Simulation summary

According to DFT-PBEsol, intermetallic Sc$_2$ZrZn in P4/mmm has a volume of the unit cell (4 atoms) of 81.29 Å³.
At the SevenNet-0 (machine-learned potential) level, intermetallic MnCrIr$_6$ in P$\bar{6}$m2 shows a unit cell volume of 110.5 Å³ and a number of atoms in the cell of 8.
At the r2SCAN+rVV10 level, C$_{19}$H$_{15}$ClN$_4$O in Cc shows a unit cell volume of 1611 Å³ and a number of atoms in the cell of 160.
At the r2SCAN+U+rVV10 level, Cu$_8$RuV$_7$O$_{32}$ (copper ruthenium vanadium oxide) in Cmm2 shows a unit cell volume of 1025 Å³ and a number of formula units Z of 2.
According to DFT (LDA), Ag in Fm$\bar{3}$m has a unit cell volume of 64.51 Å³ and a number of atoms in the cell of 4.
According to r2SCAN+rVV10, Th$_2$NF$_5$ in I4$_1$/amd has a cell volume (Z = 4) of 455.7 Å³.
At the PET-OMat-S (machine-learned potential) level, CsKIn2O2 in Cm shows a cell volume V of 321.9 Å³, a number of formula units Z of 2 and a volume per atom of 26.82 Å³.
According to r2SCAN+rVV10, RbSn$_2$F$_5$ (rubidium tin fluoride) in Imm2 has a cell volume of 283.5 Å³ and a number of atoms in the cell of 16.
At the DFT-r2SCAN level, BiO2 in C2/c shows a unit cell volume (24 atoms) of 343.0 Å³.
At the DFT-PBEsol level, La$_2$SeO$_6$ in C2/c shows a volume of the unit cell of 507.9 Å³, a number of formula units Z of 4 and a volume per atom of 14.11 Å³.
At the DFT-r2SCAN level, Mn3InO4 in P-43m shows a unit cell volume (Z = 1) of 111.3 Å³.
According to DFT-HSE06, La$_2$GaP (lanthanum gallium phosphide) in Cmcm has a conventional cell volume (Z = 4) of 456.3 Å³.
At the DFT-HSE06 level, ordered inverse spinel Mn$_2$TiO$_4$ shows a cell volume of 324.0 Å³ and a number of formula units Z of 4.
According to r2SCAN+rVV10, anti-Ruddlesden-Popper Ca4Sb2O in I4/mmm has a cell volume (14 atoms) of 353.4 Å³.
According to r2SCAN+rVV10, SrGe$_2$F$_6$ in C2/m has a unit cell volume (Z = 2) of 287.8 Å³.
At the SG4 level, intermetallic BaCa$_5$Sr$_3$Mg$_3$ in Cmm2 shows a cell volume (Z = 2) of 970.4 Å³.